DFT results

Ti3Cr2Si2C7 (space group R3m); PBEsol+DMFT; electronic heat capacity coefficient γ 27.30 mJ/(mol K²)
VNi<sub>15</sub>In<sub>4</sub> (space group P4/mmm); DFT (r2SCAN); energy above hull 45 meV/atom; cohesive energy 4.29 eV/atom; states at Fermi level 0.59 per eV per atom; unenhanced Sommerfeld coefficient 27.6 mJ/(mol K²); density 9.42 g/cm³
Y5Ga2Pb13 (space group Pm), element: Y; a learned potential, harmonic, at constant volume, without any electrons' part, on a structure that the potential relaxed and DFT didn't; harmonic heat capacity at 298 K by a learned potential 492 J/(mol K)
BaCu2Se2 (space group I4/mmm); DFT (r2SCAN); isochoric heat capacity (50 K) 66.0 J/(mol K); isochoric heat capacity (100 K) 101.5 J/(mol K); isochoric heat capacity (200 K) 118.0 J/(mol K); isochoric heat capacity (298 K) 121.5 J/(mol K); isochoric heat capacity (600 K) 124.0 J/(mol K); isochoric heat capacity (1000 K) 124.5 J/(mol K)
Ru<sub>2</sub>NiAl<sub>3</sub> (space group P4/mmm); PBEsol+DMFT; electronic heat capacity coefficient γ 7.782 mJ/(mol K²)
Ti<sub>3</sub>MoPd<sub>2</sub> (space group Cmmm); DFT (r2SCAN); energy above hull 9 meV/atom; cohesive energy 5.11 eV/atom; states at Fermi level 0.89 per eV per atom; unenhanced Sommerfeld coefficient 12.54 mJ/(mol K²); density 8.06 g/cm³
Rb<sub>4</sub>IrSbCl<sub>12</sub> (space group P4/mmm); r2SCAN+rVV10; energy above hull 0.0 meV/atom; cohesive energy 3.23 eV/atom; states at Fermi level 0.23 per eV per atom; unenhanced Sommerfeld coefficient 9.7 mJ/(mol K²); density 3.70 g/cm³; formation energy with spin-orbit coupling -1.602 eV/atom
Sc<sub>2</sub>Ni<sub>2</sub>Rh<sub>4</sub>B (space group I4/mmm); DFT (r2SCAN); energy above hull 0.0 meV/atom; cohesive energy 5.78 eV/atom; states at Fermi level 0.43 per eV per atom; unenhanced Sommerfeld coefficient 9.09 mJ/(mol K²); density 8.71 g/cm³
Cu<sub>3</sub>Sn; DFT (r2SCAN); volume change on forming from the elements -9.40 %; heat of formation -0.744 kJ/mol; energy above competing phases 9.2 kJ/mol
Ti<sub>3</sub>FeIr<sub>2</sub> (space group P4/mmm); PBEsol+DMFT; electronic heat capacity coefficient γ 11.946 mJ/(mol K²)
TaFe<sub>2</sub>B<sub>2</sub> (space group I4/mmm); DFT (r2SCAN); energy above hull 55 meV/atom; cohesive energy 6.38 eV/atom; states at Fermi level 0.44 per eV per atom; unenhanced Sommerfeld coefficient 5.15 mJ/(mol K²); density 10.46 g/cm³; formation energy with spin-orbit coupling -0.443 eV/atom
Co8Al (space group I4/mmm); PBEsol+DMFT; electronic heat capacity coefficient γ 134.73 mJ/(mol K²)